Computed values

According to PET-OMat-S (machine-learned potential), trigonal C2Ga2MnV3 (space group P3m1, no. 156) has a unit cell volume of 94.31 Å³ and a number of atoms in the cell of 8.
According to DFT (r2SCAN), tetragonal GePZr4 (space group P4/mcc, no. 124) has a unit cell volume (12 atoms) of 230.8 Å³.
According to DFT (r2SCAN), trigonal CsO12Se2Ta3 (space group P-3m1, no. 164) has a unit cell volume of 284.4 Å³ and a number of atoms in the cell of 18.
At the DFT (r2SCAN) level, trigonal Cd2IP (space group P3m1, no. 156) shows a unit cell volume of 128.8 Å³ and a number of formula units Z of 1.